formula, space group, case, method, mean nearest-neighbour (NN) spacing [angstrom], film thickness (nucleus to nucleus) [angstrom], minimum nearest-neighbour distance [angstrom]
SrZn2(11-20) slab, P6/mmm, thickness t = 11.1 Å, r2SCAN meta-GGA, 2.791, 8.925, 2.491